First-principles data

With r²SCAN, we obtain for tetragonal VPt₇ (I4/mmm) a cell volume V (Z = 2) of 240.3 Å³.
Calculations on Ca3Ag3Ga8 (Immm) with r²SCAN yield a cell volume V (28 atoms) of 541.8 Å³ and a volume per atom of 19.35 Å³.
With LDA, we obtain for trigonal GeSi₂ (P3m1) a cell volume V of 242.7 Å³ and a number of formula units Z of 4.
Calculations on Li2WO4 (R-3) with BEEF-vdW yield a cell volume V (hexagonal axes, 126 atoms) of 1797 Å³.
With r²SCAN, we obtain for cubic Li₂NiGa (F-43m) a cell volume V of 198.1 Å³ and a number of formula units Z of 4.
Calculations on monoclinic LiGe₂P₃ (Cm) with LDA yield a cell volume V of 472.6 Å³ and a number of formula units Z of 4.
With r²SCAN, we obtain for tetragonal Sr₂ScHO₃ (P4/nmm) a cell volume V (14 atoms) of 213.4 Å³ and a volume per atom of 15.24 Å³.
Calculations on trigonal GePbC (P-3m1) with rev-vdW-DF2 yield a cell volume V (6 atoms) of 124.8 Å³.
Calculations on orthorhombic CrVO₄ (Cmmm) with r²SCAN yield a cell volume V (12 atoms) of 115.1 Å³.
Calculations on orthorhombic Ba₂Al₉ (Cmcm) with revTPSS yield a cell volume V of 987.4 Å³ and a number of atoms in the cell of 44.
Calculations on monoclinic Pb₃Si₅ (Cm) with HSE06 yield a cell volume V (Z = 2) of 426.0 Å³.
With LDA, we obtain for NbV2 (Fd-3m) a cell volume V (Z = 8) of 346.3 Å³ and a volume per atom of 14.43 Å³.
With r²SCAN, we obtain for monoclinic HB₄O₅F₃ (Pc) a cell volume V of 228.0 Å³ and a number of formula units Z of 2.
With r²SCAN, we obtain for tetragonal Cr₂Ir₂Co₂GaSi (P-4m2) a cell volume V (Z = 1) of 100.8 Å³.
Calculations on rhombohedral CaLa₃Rh₈ (R3m) with r²SCAN yield a cell volume V (hexagonal axes, Z = 3) of 664.2 Å³.
With PET-OMAD-S (machine-learned potential), we obtain for orthorhombic Ga₂S₃ (Imm2) a cell volume V of 212.7 Å³ and a number of formula units Z of 2.